First-principles data

When Ga3Ta [#139] is calculated with DFT-r2SCAN, the conventional cell volume (8 atoms) is 124.5 Å³ and the volume per atom is 15.56 Å³.

We ran r²SCAN+rVV10 on GaIn2Te3 [#164] and found that its conventional cell volume (12 atoms) is 407.9 Å³ and its volume per atom is 33.99 Å³.

We ran PBE+D3(BJ) on LiBSe2 [R3m] and found that its conventional cell volume (hexagonal axes, 12 atoms) is 211.5 Å³.

When CNNb2 [#44] is calculated with DFT-PBEsol, the conventional cell volume is 87.18 Å³, the number of atoms in the cell is 8 and the volume per atom is 10.90 Å³.

When Li4S4Si [#121] is calculated with r²SCANh, the conventional cell volume (18 atoms) is 351.7 Å³.

We ran DFT-PBEsol on 2H-CuO2Sc [#194] and found that its conventional cell volume (Z = 2) is 100.9 Å³ and its volume per atom is 12.61 Å³.

We ran DFT-HSE06 on AlC2Ti [#187] and found that its conventional cell volume (Z = 1) is 46.65 Å³.

When B3BiC3Lu2Pt [#146] is calculated with DFT-r2SCAN, the conventional cell volume (hexagonal axes) is 454.2 Å³, the number of atoms in the cell is 30 and the volume per atom is 15.14 Å³.